Simulation summary

Sn₂O₃H₂ (R-3, #148) by PET-MAD-S 1.6+D3(BJ) (machine-learned potential) → unit cell volume (hexagonal axes, 84 atoms) 1082 Å³
ordered Hf₀.₅Ti₀.₅Si (Pmc2₁, #26) by DFT (PBE) → unit cell volume 129.1 Å³, number of atoms in the cell 8
HgSnZn2Te4 (I-4) by r2SCAN+rVV10+SOC → unit cell volume (16 atoms) 534.3 Å³
Cu₃O₄ (P2₁/c, #14) by r2SCAN+U → unit cell volume 140.7 Å³, number of formula units Z 2
Be6Al4Si8C11N4 (Cm) by r2SCAN+rVV10 → unit cell volume 620.4 Å³, number of atoms in the cell 66
Li2BaGeS3Se (Cm) by hybrid DFT (HSE06) → unit cell volume (16 atoms) 372.6 Å³
InGaPSb (P3m1, #156) by PBEsol+D3 → unit cell volume 107.6 Å³, number of atoms in the cell 4
ZrHg₂Sb (I-4m2, #119) by DFT (r2SCAN) → unit cell volume (8 atoms) 179.5 Å³, volume per atom 22.44 Å³
ScZrFeCo (P4mm, #99) by PET-OMat-S (machine-learned potential) → unit cell volume 62.55 Å³, number of formula units Z 1
GaTeI (Pnnm, #58) by DFT (r2SCAN) → unit cell volume (12 atoms) 453.0 Å³
Cr2Pd3Pt5 (Pm) by mBEEF (remark: not the ground state) → unit cell volume 144.6 Å³, number of formula units Z 1
C10H4N2S2 (P21/c) by r2SCAN+D3(BJ) → unit cell volume 438.3 Å³, number of formula units Z 2, volume per atom 12.17 Å³
MoOCl₄ (I4, #79) by rev-vdW-DF2 → unit cell volume 274.8 Å³, number of formula units Z 2
WFeCo₂P₂ (Pmn2₁, #31) by MACE-MPA-0 (machine-learned potential) → unit cell volume (Z = 2) 137.1 Å³
Cs₂CaZnAs₂ (P-4m2, #115) by DFT (r2SCAN) → unit cell volume 194.4 Å³, number of formula units Z 1
MnFe₂PtPd₂ (C2/m, #12) by PET-OMat-S (machine-learned potential) → unit cell volume 171.1 Å³, number of atoms in the cell 12